* C20H16MnN6O10 (P-1): r2SCAN+rVV10 energy above hull 169 meV/atom, cohesive energy 5.23 eV/atom, density 1.87 g/cm³
* Ti3Fe4As4 (Pm): DFT (r2SCAN) plasma frequency 1.08 eV, rms Fermi velocity 1.29 ×10⁵ m/s, resistivity times mean free path 59.5 ×10⁻¹⁶ Ω m², lowest plasma frequency 0.92 eV, highest plasma frequency 1.15 eV, resistivity times mean free path along best axis 51.9 ×10⁻¹⁶ Ω m²
* LaHf₂Ga₂ (I4/mmm, #139): PET-OMat-S (machine-learned potential) shear modulus (Hill average) 27.23 GPa, Young's modulus (Hill average) 72.92 GPa, elastic constant C11 96.01 GPa, elastic constant C12 54.54 GPa, elastic constant C13 66.70 GPa, elastic constant C33 123.0 GPa
* Zr₂AlC (R3̄m, #166): DFT (r2SCAN) field gradient Vzz (Zr) 4.53 ×10²¹ V/m², field gradient's asymmetry (Zr) 0.00, quadrupole coupling size (Zr) 19.3 MHz, highest NQR line (Zr) 5.78 MHz, field gradient Vzz (Al) -5.64 ×10²¹ V/m², field gradient's asymmetry (Al) 0.00
* Rh₂VIn (P4/mmm, #123): DFT (r2SCAN) volume 15 Å³ per atom
* YBiSe₂ (R3̄m, #166): r2SCAN+rVV10 bulk modulus 50 GPa
* Y2Au3InAl4 (P-4m2): DFT (r2SCAN) states at the Fermi level 0.31 per eV per atom
* Na₅InTe₃ (P2₁/c, #14): r2SCAN+rVV10 formation energy -0.9 eV per atom
* AlVO₃ (Pnma, #62): r2SCAN+U elastic constant (C44) 134 GPa, elastic constant (C55) 120 GPa, elastic constant (C66) 158 GPa
* ZrNb₄Ir₅ (P4/mmm, #123): DFT (r2SCAN) states at the Fermi level 0.81 per eV per atom
* Mg₅SSe₃Te (R3m, #160): DFT (r2SCAN) lowest optical phonon at the zone centre (negative if imaginary) 32.20 cm⁻¹
* Ca2Mg5As3N2 (I4/mmm): DFT (r2SCAN) bulk modulus 76 GPa
* Mg2RuGa3 (R-3m): DFT (r2SCAN) formation energy -0.3 eV per atom
* CrPtZn₂ (Fm3̄m, #225): DFT (r2SCAN) sizes of spin moments (with spin-orbit coupling, Cr) 3.49 μB
* B₂PAs (Pmc2₁, #26), +1.2% (001) biaxial strain: DFT (r2SCAN) (remark: without LO-TO splitting) highest zone-center phonon 760 cm⁻¹
* Pb₂SnTiO₆ (Fm3̄m, #225), +0.75% (001) biaxial strain: DFT-PBEsol volume 13 Å³ per atom
* defect chalcopyrite HgAl2Se4 (I-4), Si on Al's site, site 2c at 0 0.5 0.25: DD-RSH-CAM transition level above valence band (+1/0) 2.88 eV, transition level below conduction band (+1/0) 0.02 eV
* MgCdHgZnO4 (Cm): hybrid DFT (HSE06) (remark: doubtful: it includes the strain energy of another functional's geometry) formation energy -1.3 eV per atom
* BaAcN₄ (C2/m, #12): r2SCAN, from the Fermi surface mean plasma frequency 2.40 eV
* Y₂TiPt₃Ge₄ (P4̄m2, #115): DFT (r2SCAN) states at Fermi level with spin-orbit coupling 0.38 per eV per atom
* Mn₃TiO₈ (P6₃mc, #186), temperature: 600 K: r2SCAN+U cubic forces at classical thermal displacements percent of harmonic 18, four phonon percent of heat carrying phonons scattering 4, tunnelling percent of conductivity 6
* CdGeAsP (I212121): DFT (r2SCAN) elastic constant (C44) 47.3 GPa, elastic constant (C55) 46.4 GPa, elastic constant (C66) 44.7 GPa
* Ti₂RhZn (P4/mmm, #123): DFT (r2SCAN) width of hyperbolic range 0.00 eV, mean interband ε2 from 800 to 2500 nm 37
* C₁₈H₂₂CoN₄O₁₆ (P1̄, #2): hybrid DFT (HSE06) theoretical band gap 2.5 eV
* Ca₂Bi₂Se₅ (P3̄m1, #164): r2SCAN+rVV10 quadrupole coupling size (Bi) 29.8 MHz, highest NQR line (Bi) 4.96 MHz
* NiPtSi₂ (P2₁/m, #11), neutral vacancy on the Ni sublattice, at the Ni-rich extreme: DFT (r2SCAN) unrelaxed formation energy 1.86 eV, change of net moment 0.0 μB
* Na3Fe(AsO4)(BO3) (P21/m): r2SCAN+U energy above hull 27 meV/atom, density 3.36 g/cm³
* KCoFe₂Cl₈ (P1, #1): r2SCAN+U+rVV10 mean spins with what they induce (Co) 3 μB
* BaPdO(AsO₄) (C2/c, #15): DFT (r2SCAN) elastic constant (C44) 30.1 GPa, elastic constant (C55) 19.5 GPa, elastic constant (C66) 8.3 GPa, elastic constant (C15) -1.9 GPa, elastic constant (C25) -8.2 GPa, elastic constant (C35) -37.9 GPa
* YGa (Cmcm, #63): hybrid DFT (HSE06) magnetic moment 0.0 μB per atom
* Mo₄InB₄ (Immm, #71): DFT (r2SCAN) magnetic moment 0.0 μB per atom
* Zn₂GaAlSb₂Se₂ (P2₁, #4): r2SCAN+rVV10 bulk modulus 59 GPa